When tetragonal AgCuIn2Te4 (I-42m) (biaxially strained by -1% in the (001) plane) is calculated with r²SCAN, the lowest optical phonon at the zone centre (negative if imaginary) is 36.82 cm⁻¹.
When ZnZrO3 (Pnma) is calculated with rigid-ion Morse (force field), the lowest optical phonon at the zone centre (negative if imaginary) is -27.40 cm⁻¹.